Simulation summary

Within r²SCAN+SOC, CB electrons in alpha-lanthanum disulfide (remark: The undoped crystal's own electrons and holes change the coefficient by 10 μV/K or more up to 10¹⁸ per cm³ at 900 K, and the second set's often at heavier doping and lower temperature too. Those values hang on the gap, and on giving electrons and holes the same relaxation time. r2SCAN usually makes a gap too narrow. HSE06 gives these bands a gap of 1.33 eV) is found to have a thermopower at 600 K for a doping level of 1e+18 cm⁻³ of -481 μV K⁻¹, a thermopower at 600 K for a doping level of 1e+19 cm⁻³ of -286 μV K⁻¹ and a thermopower at 600 K for a doping level of 1e+20 cm⁻³ of -115 μV K⁻¹.

ordered Ta$_2$Se$_{0.5}$S$_{0.5}$ (P4mm, No. 99) was studied in rev-vdW-DF2, where its sliding energy barrier equals 12.26 meV/Å^2 and its sliding energy barrier (higher value if there are two interlayer gaps) equals 12.26 meV/Å^2.

Within r²SCAN+rVV10, amorphous Ge$_{11}$Sb$_{31}$Se$_{25}$S$_{33}$ (remark: a learned potential made the glass) is found to have a density (d) of 4.346 g/cc, an elastic modulus of 18.421 GPa, an average coordination number of 2.583, an average bond length of 2.503 angstrom and a ΔE$_f$ of -0.194 eV per atom.

Within DFT-PBEsol, Y$_3$Zn$_2$ (Cmmm, No. 65) is found to have a K$_0$ of 51 GPa.

Within DFT (r2SCAN), NiRu$_2$Ga$_3$ (Cmmm, No. 65) is found to have a C$_{11}$ of 348 GPa, a C$_{12}$ of 143 GPa, a C$_{13}$ of 162 GPa, a C$_{22}$ of 311 GPa, a C$_{23}$ of 134 GPa and a C$_{33}$ of 325 GPa.

LaIn$_2$ (Imma, No. 74) was studied in DFT (r2SCAN), where its magnitude of C$_Q$(In) equals 139 MHz and its highest zero-field quadrupole resonance frequency of the In nuclei equals 23.1 MHz.

Within r²SCAN+SOC, Fe2Pt (C2/m) is found to have a MAE per unit volume of 4.93 MJ/m³, a magnetocrystalline anisotropy energy of 0.62 meV per magnetic atom, a μ₀H_a of 6.7 T, a magnetic hardness parameter κ of 1.34, an upper bound on (BH)_max of 682 kJ/m³ and a spin-only magnetisation of 1.85 T.

lanthanum tungsten nitride (R3c, No. 161) (temperature: 300) was studied in hybrid DFT (HSE06), where its lattice thermal cond. κ$_{latt}$ ∥ c (T = 300 K, HSE06, Boltzmann eq.) equals 6.65 W/m-K.

La$_2$SnAs (Cmcm, No. 63) was studied in r²SCAN+rVV10, where its La 5d partial density of states at the Fermi level per eV per La atom equals 0.72, its La 4f partial density of states at the Fermi level per eV per La atom equals 0.044, its Sn 5s partial density of states at the Fermi level per eV per Sn atom equals 0.004, its Sn 5p partial density of states at the Fermi level per eV per Sn atom equals 0.38, its As 4s partial density of states at the Fermi level per eV per As atom equals 0.001 and its As 4p partial density of states at the Fermi level per eV per As atom equals 0.042.

Within DFT (r2SCAN), HfTaBC (Cmcm, No. 63) is found to have a ΔE$_f$ of -0.92 eV per atom.

Within r²SCAN with HSE06 band edges, a vacant O site in La$_2$MgO$_4$ (I4/mmm, No. 139) (site 4e at 0 0 0.18, in the growth that favours it most) (remark: further charges may be stable; The perfect crystal gains by a distortion that a defect or a carrier set off in another calculation, so it is probably unstable at 0 K, and these numbers are for the undistorted form) is found to have an energy of defect formation with the Fermi level at the gap centre of -2.67 eV.

Within r²SCAN shifted to the HSE06 gap, Zr6AsCl15 (Im-3m) is found to have a direct contribution to the absorption coefficient at 589 nm of 57 per μm and an ideal solar cell efficiency for a 0.5 μm thick absorber with direct absorption only of 25.0 %.